Computed values

cubic GaCu₂Zr (Fm-3m), uniaxial strain ε = -2.25% along [111]; optB88-vdW; density of states within about 0.2 eV of the Fermi level 0.310 states/eV per atom; mean Fermi velocity 7.199 10⁵ m/s; energy relative to the unstrained cell 4.498 meV/atom; uniaxial stress, positive in tension -4.566 GPa
kesterite-type SnMgCu₂Se₄, chromium replacing tin (CrSn), in the growth regime where the defect forms most readily; r2SCAN with HSE06 band edges (remark: further charges may be stable); formation energy with Fermi level at valence band top (charge +2) 1.77 eV; formation energy with Fermi level at valence band top (charge 0) 1.03 eV; formation energy with Fermi level at valence band top (charge -1) 2.00 eV; formation energy with Fermi level at valence band top (charge -2) 3.54 eV
trigonal IrPtSrO₆ (P312); r2SCAN meta-GGA; gap slope with pressure -2.8 meV/GPa; calculated gap slope with log volume 0.27 eV; calculated least direct gap slope with log volume 0.02 eV; log moment slope with log volume 0.13; hydrostatic bulk modulus 95.0 GPa
Mn2Ge (P63/mmc), no spin; DFT (PBEsol); calculated band gap 0.00 eV
Cmcm BaPd(010) on P213 RuSi(110); r2SCAN+rVV10 (remark: this method failed a lab check: work of separation); work of separation 2.07 J/m²
monoclinic Al₇YN₈ (Cm); r2SCAN shifted to the HSE06 gap; onset of direct absorption at 1 per μm 5.04 eV; calculated onset above band gap 0.51 eV; onset of direct absorption at 10 per μm 5.70 eV; direct absorption at 589 nm 0.00 per μm; efficiency of an ideal solar cell 0.5 μm thick by direct absorption 0.0 %
monoclinic SnAu₅ (C2); DFT (PBEsol); lowest optical phonon at the zone centre (negative if imaginary) 43.15 cm⁻¹
MnIr4Ga3 (Pmmm); r2SCAN meta-GGA; formation energy -0.48 eV per atom
orthorhombic Cs₂SiAs₂ (Ibam), free carriers (electrons); r2SCAN with spin–orbit coupling; Seebeck coefficient at 300 K (doping 1e+18 per cm³) -638 μV/K; Seebeck coefficient at 300 K (doping 1e+19 per cm³) -440 μV/K; Seebeck coefficient at 300 K (doping 1e+20 per cm³) -250 μV/K; Seebeck coefficient at 300 K (doping 1e+21 per cm³) -85 μV/K
tetragonal Cd₂OSe (I-42d); r2SCAN+D4; calculated smallest direct gap 0.308 eV
Ba3CaRu2O9 (P-3m1), neutral O vacancy, site 6i at 0.18 0.82 0.69, O-rich; r2SCAN meta-GGA; formation energy 3.80 eV
tetragonal AlFe₃Mn₂ (P4/mmm), lattice fixed to that of Ti₂Fe₃Al; PBEsol+DMFT; calculated band gap 0.00 eV